Q: What does r2SCAN+rVV10 give for C<sub>15</sub>H<sub>13</sub>BrO<sub>4</sub> [P-1, no. 2]?
A: The E<sub>form</sub> is -0.2 eV per atom.